1. Li3Mn2CrO6 [#12]: r²SCAN+U minimum Mn–O interatomic distance 1.89 Å, minimum Cr–O interatomic distance 1.96 Å, minimum Li–O interatomic distance 2.02 Å
2. Y3AsO7 [#63]: r²SCAN minimum As–O interatomic distance 1.83 Å, minimum Y–O interatomic distance 2.17 Å
3. Ba6Ge5N2 [#59]: r²SCAN minimum Ge–N interatomic distance 1.89 Å, first-neighbor distance r(Ge–Ge) 2.59 Å, minimum Ba–N interatomic distance 2.61 Å, minimum Ba–Ge interatomic distance 3.22 Å
4. LiCe3Pu3S8 [#166]: r²SCAN minimum Li–S interatomic distance 2.77 Å, minimum Pu–S interatomic distance 2.81 Å, minimum Ce–S interatomic distance 2.86 Å